DFT results

Within r2SCAN, Rb₃SiH₇ (P4/mbm, tetragonal) is found to have a conventional cell volume (Z = 2) of 348.5 Å³ and a volume per atom of 15.84 Å³.
Within r2SCAN, PdAl₆ (Cmcm, orthorhombic) is found to have a cell volume V (Z = 4) of 448.6 Å³ and a volume per atom of 16.02 Å³.
SmAg2Zn (C2/c) was studied in MACE-MPA-0 (machine-learned potential), where its unit cell volume (16 atoms) equals 336.3 Å³.
Within PET-OMat-S (machine-learned potential), rock-salt indium(II) telluride is found to have a volume of the conventional unit cell (8 atoms) of 249.1 Å³.
Mg₂AuCu (P4/mmm, tetragonal) was studied in PBEsol, where its cell volume equals 64.93 Å³ and its number of formula units Z equals 1.
GeSb2Te4 (R3m) was studied in r2SCAN+rVV10, where its cell volume (hexagonal axes, Z = 3) equals 653.9 Å³.
SrRuTeO6 (P-31c) was studied in PBEsol, where its cell volume V equals 254.2 Å³, its number of formula units Z equals 2 and its volume per atom equals 14.12 Å³.
Ru₂Pt₃ (R3̄m, rhombohedral) was studied in r2SCAN+SOC, where its volume of the conventional unit cell (hexagonal axes) equals 219.0 Å³ and its number of atoms in the cell equals 15.
Rb₂NiO₂ (I4/mmm, tetragonal) was studied in r2SCAN+U+rVV10, where its unit cell volume equals 220.1 Å³ and its number of formula units Z equals 2.
Within r2SCAN+rVV10, Mg3FeO4 (Pm-3m) (remark: not the ground state) is found to have a volume of the unit cell (8 atoms) of 75.25 Å³.
Within SG4, YNbN₂ (R3̄m, rhombohedral) is found to have a unit cell volume (hexagonal axes) of 143.1 Å³, a number of atoms in the cell of 12 and a volume per atom of 11.92 Å³.
Within PET-OMAD-S (machine-learned potential), SrPd₂Sn₂ (I4/mmm, tetragonal) is found to have a cell volume V (Z = 2) of 233.4 Å³.